With r²SCAN, we obtain for Cu3Au2 (P4/m) a cell volume of 139.7 Å³ and a number of atoms in the cell of 10.